Computed values

kesterite-type Cu2ZnSiTe4; r2SCAN+rVV10; net moment 0.00 μB/formula unit
Mg2TiNiH6 (space group P4/mmm); r2SCAN+rVV10; net moment 0.00 μB/formula unit
rhombohedral RbBaTeCl (space group R3m); r²SCAN; net moment 0.00 μB/formula unit
tetragonal Cr5Co11Ga8 (space group P-42m); r²SCAN (remark: the magnetic order is undecided); net moment 10.41 μB/formula unit